| crystal | symmetry | theory | result |
|---|---|---|---|
| Cs2Co(SO4)2·6H2O | P21/c | r2SCAN+U | gap slope with pressure 3.6 meV/GPa; calculated gap slope with log volume -0.10 eV; calculated least direct gap slope with log volume -0.08 eV; log moment slope with log volume -0.01; hydrostatic bulk modulus 27.1 GPa |
| C<sub>17</sub>H<sub>13</sub>CuN<sub>3</sub>O<sub>6</sub> | C2 | r2SCAN+rVV10 | gap slope with pressure -10.6 meV/GPa; calculated gap slope with log volume 0.17 eV; calculated least direct gap slope with log volume 0.16 eV; hydrostatic bulk modulus 16.2 GPa |
| KTlBr<sub>2</sub> | P4/mmm | r2SCAN+rVV10 | gap slope with pressure -187 meV/GPa; calculated gap slope with log volume 3.72 eV; calculated least direct gap slope with log volume 3.72 eV; hydrostatic bulk modulus 19.9 GPa |
| GeP2Se6 | R3 | r2SCAN+rVV10 | gap slope with pressure -41.6 meV/GPa; calculated gap slope with log volume 0.87 eV; calculated least direct gap slope with log volume 0.86 eV; hydrostatic bulk modulus 20.8 GPa |
| Sn3GeO5 | P21 | r2SCAN meta-GGA | gap slope with pressure -69.9 meV/GPa; calculated gap slope with log volume 2.56 eV; calculated least direct gap slope with log volume 1.45 eV; hydrostatic bulk modulus 36.7 GPa |
| CdIrF<sub>6</sub> | R-3 | r2SCAN meta-GGA | gap slope with pressure -22.9 meV/GPa; calculated gap slope with log volume 0.63 eV; calculated least direct gap slope with log volume 0.63 eV; log moment slope with log volume 0.03; hydrostatic bulk modulus 27.5 GPa |
| Ca2Fe(BO3)2 | P-1 | r2SCAN+U | gap slope with pressure -15.8 meV/GPa; calculated gap slope with log volume 1.70 eV; calculated least direct gap slope with log volume 1.76 eV; log moment slope with log volume 0.01; hydrostatic bulk modulus 107 GPa |
| CaAu<sub>2</sub>GeSe<sub>2</sub>S<sub>2</sub> | C2 | r2SCAN+rVV10 | gap slope with pressure -186 meV/GPa; calculated gap slope with log volume 5.02 eV; calculated least direct gap slope with log volume 4.55 eV; hydrostatic bulk modulus 27.0 GPa |